Within DFT (LDA), MoWSi3C5 [Cm] (remark: doubtful: it includes the strain energy of another functional's geometry) is found to have an energy of mixing from W2Si3C5 and Mo2Si3C5 in the Imm2 structure of -0.061 meV/atom.